Simulation summary

According to PBEsol, Pt7Ni5 (Pmm2) (-1% biaxial strain in the (010) plane) has a longest Ni–X distance (X = first-shell neighbor) of 2.896 Å and a lattice strain perpendicular to the (010) planes of 1.086 %.